With r2SCAN meta-GGA, we obtain for Sc₃RuIr₂ in P-3m1 a calculated band gap with spin-orbit coupling of 0.00 eV.
With HSE06 hybrid DFT, we obtain for the (100) surface plane of TaV₄Ga₃ in Immm (8.5 Å film) a density of states within about 0.2 eV of the Fermi level of 0.415 states/eV per atom.
Calculations on GdBi₂O₄Br in P4/mmm with r2SCAN meta-GGA yield a bulk modulus of 73 GPa.
With WC, we obtain for Sr4Zn2As2BiSb in Cm (remark: doubtful: the gap is so narrow that the bands may be inverted) a hole mass (harmonic mean over directions) of 0.133 m_e.
Calculations on Ag7SiF12 in R-3 with r2SCAN meta-GGA yield a volume of 14.5 Å³/atom.
With HSE06 hybrid DFT, we obtain for the point defect Mg_Y in YOF in P2₁/c a transition level above valence band (0/-1) of 0.99 eV and a transition level below conduction band (0/-1) of 5.67 eV.
Calculations on Mg₃Ti₂ in R-3m (on the lattice of Mg3Hf2) with DFT (PBEsol) yield a lowest optical phonon at the zone centre (negative if imaginary) of 61.87 cm⁻¹.
With r2SCAN+rVV10, we obtain for RbMg₂Cd₂As₃ in R-3m a distance to the next valence band of 0.00 eV.
Calculations on the point defect F_O in anti-CdCl2-type Cs₂O with r2SCAN+rVV10 with HSE06 band edges yield a transition level above valence band (+1/0) of 2.21 eV and a transition level below conduction band (+1/0) of 0.05 eV.
With r2SCAN meta-GGA, we obtain for Ba2V2Se5 in P-1 a volume of 27.6 Å³/atom.
Calculations on Magnéli phase Ti₇O₁₃ with r2SCAN+U yield a calculated least direct gap of 0.69 eV.
Calculations on TlZnI₃ in C2/m with evGW0@r2SCAN yield a calculated band gap of 4.71 eV.
With DFT (PBEsol), we obtain for a sheet of InCl₃ a mean electron effective mass of 0.76 m_e.
With r2SCAN meta-GGA, we obtain for Li₂SbSe₃ in C2/m a resistivity times mean free path along worst axis of 46.1 ×10⁻¹⁶ Ω m².
With r2SCAN meta-GGA, we obtain for Ti₂Al₃ in P4/m a calculated band gap of 0.00 eV.
With r2SCAN+rVV10 with HSE06 band edges, we obtain for Pnma Co2Si(100) on Fm-3m CeO2(111) (remark: this method failed a lab check: a barrier's change between two metals on one substrate) an electron barrier of 0.740 eV and a hole barrier of 2.74 eV.